Calculated properties

compound & symmetry & functional & result \\
\hline
MnTaS4 & P2/m & r2SCAN+rVV10 & resistivity times mean free path along worst axis 122 ×10⁻¹⁶ Ω m²; spin polarisation of current 52 % \\
orthorhombic AuBi & Cmcm, orthorhombic & r2SCAN & resistivity times mean free path along worst axis 11.9 ×10⁻¹⁶ Ω m² \\
triclinic MgIn$_4$Bi$_3$ & P$\bar{1}$, triclinic & r2SCAN+rVV10 & resistivity times mean free path along worst axis 38.0 ×10⁻¹⁶ Ω m² \\
orthorhombic CaMg$_6$Ag$_6$ & Immm, orthorhombic & r2SCAN & resistivity times mean free path along worst axis 14.7 ×10⁻¹⁶ Ω m² \\
rhombohedral Sc$_4$C$_2$O & R$\bar{3}$m, rhombohedral & r2SCAN & resistivity times mean free path along worst axis 259 ×10⁻¹⁶ Ω m² \\
monoclinic Ba$_2$GeSi$_2$ & C2/m, monoclinic & r2SCAN & resistivity times mean free path along worst axis 62.0 ×10⁻¹⁶ Ω m² \\
monoclinic Mg$_3$Ag$_2$Zn$_4$ & C2/m, monoclinic & r2SCAN & resistivity times mean free path along worst axis 24.1 ×10⁻¹⁶ Ω m² \\
orthorhombic TiV$_2$Ir$_5$ & Pbam, orthorhombic & r2SCAN & resistivity times mean free path along worst axis 22.6 ×10⁻¹⁶ Ω m²; spin polarisation of current -13 % \\
hexagonal SrGa$_2$ & P6/mmm, hexagonal & r2SCAN & resistivity times mean free path along worst axis 40.5 ×10⁻¹⁶ Ω m² \\
MnAuAl2 & P4/mmm & r2SCAN & resistivity times mean free path along worst axis 11.8 ×10⁻¹⁶ Ω m²; spin polarisation of current 36 % \\
InGa6Sn & Amm2 & r2SCAN & resistivity times mean free path along worst axis 8.92 ×10⁻¹⁶ Ω m² \\
rhombohedral Sc$_8$Ge$_3$PSe$_4$ & R$\bar{3}$m, rhombohedral & r2SCAN & resistivity times mean free path along worst axis 37.5 ×10⁻¹⁶ Ω m² \\
tetragonal CuFeO & P4/nmm, tetragonal & r2SCAN & resistivity times mean free path along worst axis 165 ×10⁻¹⁶ Ω m² \\
tetragonal Sc$_4$BSeS$_2$ & I$\bar{4}$m2, tetragonal & r2SCAN & resistivity times mean free path along worst axis 29.2 ×10⁻¹⁶ Ω m² \\
YZn2Al3 & C2/m & r2SCAN & resistivity times mean free path along worst axis 25.6 ×10⁻¹⁶ Ω m² \\
tetragonal MgHfPd$_6$ & P4/mmm, tetragonal & r2SCAN & resistivity times mean free path along worst axis 13.1 ×10⁻¹⁶ Ω m² \\